tungsten disulfide in P63/mmc by SevenNet-l3i5+D3(BJ) (machine-learned potential) => conventional cell volume (Z = 2) 105.1 Å³
TaVPt2 in P4/mmm by r2SCAN => cell volume (4 atoms) 60.27 Å³, volume per atom 15.07 Å³